DFT results

At the r²SCAN level, a self-trapped electron in MgNH [P6/m] (remark: no self-trapped carrier was found) shows a trapping energy of 0.00 eV. According to r²SCAN, a self-trapped hole (STH) in beta-calcium tetraborate has a trapping energy of 1.11 eV, a level energy relative to the VBM (E − E<sub>VBM</sub>) of 2.63 eV, an energy cost of the lattice distortion of 1.52 eV and an activation energy for hopping of 0.49 eV.